| crystal | symmetry | case | method | result |
|---|---|---|---|---|
| MgCoO$_{2}$ | P2$_{1}$/m, monoclinic | u: 10.7, double counting: following, bands: pbesol, kelvin: 600 | PBEsol+DMFT at 600 K with U = 10.7 eV, paramagnetic | paramagnet's gap by DMFT 5.0 eV; paramagnet's largest lasting local moment along one axis by DMFT 2.91 μB; largest instantaneous local moment along one axis by DMFT 2.92 μB |
| CdZnTe$_{2}$ | I$\bar{4}$2d, tetragonal | Al-for-Zn substitution, at the chemical potential limit most favorable to the defect | r2SCAN+rVV10 with HSE06 band edges | formation energy with Fermi level at valence band top (charge +1) -0.94 eV; formation energy with Fermi level at valence band top (charge 0) 0.93 eV; formation energy with Fermi level at valence band top (charge -1) 3.42 eV |